HgCdO2 (C2/m) by DEVSIM, from AMSET on HSE06's bands -> on-current of the n-type transistor 631 μA/μm